DFT results

| Formula | Symmetry | Theory | Cell volume (160 atoms) [Å³] | Volume per atom [Å³] |
|---|---|---|---|---|
| Pb$_{16}$Ti$_{15}$GeO$_{48}$ | I4/mmm, No. 139 | r2SCANh | 1926 | 12.04 |